Simulation summary

Q: What does PBEsol give for LiAgPbSe2 (P2/c)?
A: The unit cell volume is 238.5 Å³, the number of formula units Z is 2 and the volume per atom is 23.85 Å³.

Task: estimate the PBEsol result for Ga2NP (P3m1).
Answer: unit cell volume 185.5 Å³ and number of formula units Z 3

Q: What does PBEsol give for HfSn (Pm-3m)?
A: The unit cell volume is 42.81 Å³, the number of formula units Z is 1 and the volume per atom is 21.40 Å³.

Task: estimate the optB86b-vdW result for IrAsTe (Pmn21).
Answer: unit cell volume 125.4 Å³ and number of formula units Z 2

Task: estimate the HSE06 result for luzonite-type InGa3P4.
Answer: unit cell volume 172.7 Å³, number of formula units Z 1 and volume per atom 21.59 Å³

Q: What does r²SCAN+D3(BJ)-ATM give for NaAl2BiO6 (R3)?
A: The unit cell volume (hexagonal axes) is 310.0 Å³ and the number of atoms in the cell is 30.

Task: estimate the LAK result for cadmium tin phosphide chalcopyrite.
Answer: unit cell volume 427.0 Å³ and number of formula units Z 4

Task: estimate the r2SCAN result for Sc3Ta2Pb2B8 (Immm).
Answer: unit cell volume 390.0 Å³ and number of formula units Z 2